Computed values

Within EAM (force field), cubic MgTaCu4 (F-43m) is found to have a unit cell volume of 347.2 Å³ and a number of atoms in the cell of 24.
Bi24PdTe23Se24 (P1) was studied in r2SCAN+rVV10, where its unit cell volume (72 atoms) equals 2323 Å³ and its volume per atom equals 32.26 Å³.
tetragonal lead metastannate (P4mm) was studied in rev-vdW-DF2, where its unit cell volume (Z = 1) equals 69.93 Å³.
Within optB86b-vdW, Ba4ZnGaN4 (P-1) is found to have a unit cell volume (Z = 2) of 442.4 Å³.